First-principles data

zircon terbium vanadate (at 600 K) was studied in r²SCAN, where its frequency at which the normalised accumulated lattice thermal conductivity for 100 nm crystallites reaches 50% equals 72 cm^-1 and its frequency at which the normalised accumulated lattice thermal conductivity for 100 nm crystallites reaches 90% equals 315 cm^-1.
Within r²SCAN+U, MnZnO3 in R-3 (at 300 K) is found to have a frequency at which the normalised accumulated lattice thermal conductivity for 100 nm crystallites reaches 50% of 98 cm^-1 and a frequency at which the normalised accumulated lattice thermal conductivity for 100 nm crystallites reaches 90% of 266 cm^-1.
Within r²SCAN+rVV10, AlInCu2Te4 in I-42m (at 600 K) is found to have a frequency at which the normalised accumulated lattice thermal conductivity for 100 nm crystallites reaches 50% of 39 cm^-1 and a frequency at which the normalised accumulated lattice thermal conductivity for 100 nm crystallites reaches 90% of 90 cm^-1.
Within r²SCAN, ScNaS2 in R-3m (at 600 K) is found to have a frequency at which the normalised accumulated lattice thermal conductivity for 100 nm crystallites reaches 50% of 116 cm^-1 and a frequency at which the normalised accumulated lattice thermal conductivity for 100 nm crystallites reaches 90% of 272 cm^-1.
Hf2AgTeO8 in Cmmm (at 600 K) was studied in r²SCAN, where its frequency at which the normalised accumulated lattice thermal conductivity for 100 nm crystallites reaches 50% equals 95 cm^-1 and its frequency at which the normalised accumulated lattice thermal conductivity for 100 nm crystallites reaches 90% equals 289 cm^-1.
YBiO4 in C2/c (at 300 K) was studied in r²SCAN, where its frequency at which the normalised accumulated lattice thermal conductivity for 100 nm crystallites reaches 50% equals 77 cm^-1 and its frequency at which the normalised accumulated lattice thermal conductivity for 100 nm crystallites reaches 90% equals 317 cm^-1.
Within r²SCAN+U+rVV10, MnRb4Br6 in R-3c (at 300 K) is found to have a frequency at which the normalised accumulated lattice thermal conductivity for 100 nm crystallites reaches 50% of 28 cm^-1 and a frequency at which the normalised accumulated lattice thermal conductivity for 100 nm crystallites reaches 90% of 79 cm^-1.
Within r²SCAN+U, FeNiLaCaO6 in Pc (at 300 K) is found to have a frequency at which the normalised accumulated lattice thermal conductivity for 100 nm crystallites reaches 50% of 70 cm^-1 and a frequency at which the normalised accumulated lattice thermal conductivity for 100 nm crystallites reaches 90% of 377 cm^-1.